[RPA on RPBE's orbitals, for r2SCAN's lowest face] Os₃PtAl₄ in #123: RPA surface energy = 2.44 J m⁻²